Calculated properties

Formula	Symmetry	Method	Remark	Result
ordered Sr2AsBr0.5I0.5	#166	LDA	-	conventional cell volume (hexagonal axes, 24 atoms) 768.6 Å³
B2 IrAl	#221	PBE	-	conventional cell volume (2 atoms) 27.43 Å³; volume per atom 13.71 Å³
K2PbMo2O8	R-3m	GAM	-	conventional cell volume (hexagonal axes) 688.1 Å³; number of formula units Z 3
marcasite-type NiSe2	Pnnm	r²SCAN+SOC	-	conventional cell volume 107.3 Å³; number of formula units Z 2
Fe3CoPt8	#10	PET-OMat-S (machine-learned potential)	not the ground state	conventional cell volume (12 atoms) 174.2 Å³; volume per atom 14.51 Å³
ZrRhCu2	#119	r2SCAN	-	conventional cell volume (8 atoms) 116.2 Å³
ZnSnO3	#155	SevenNet-l3i5 (machine-learned potential)	-	conventional cell volume (hexagonal axes) 357.5 Å³; number of atoms in the cell 30
monoclinic CdSiO3	-	revPBE	-	conventional cell volume (Z = 12) 819.0 Å³; volume per atom 13.65 Å³
Sc4AuCu2Cd	#166	r²SCAN+D3(BJ)	-	conventional cell volume (hexagonal axes) 443.1 Å³; number of atoms in the cell 24; volume per atom 18.46 Å³
Zn2Sb3As	#76	r2SCAN	-	conventional cell volume 699.6 Å³; number of formula units Z 4
PbMgSe2	#123	MS-B86bl	-	conventional cell volume (Z = 1) 103.5 Å³
PtPd2Mg	#123	LDA	-	conventional cell volume (4 atoms) 58.02 Å³
AgRhSi2	#11	PBEsol	-	conventional cell volume (8 atoms) 121.7 Å³
Nb6O	#12	r2SCAN	-	conventional cell volume 230.2 Å³; number of atoms in the cell 14
L10 FeNi	P4/mmm	LDA	-	conventional cell volume (Z = 1) 20.68 Å³
ZnGaAlSe3Te	P1	LDA	-	conventional cell volume (7 atoms) 170.1 Å³; volume per atom 24.30 Å³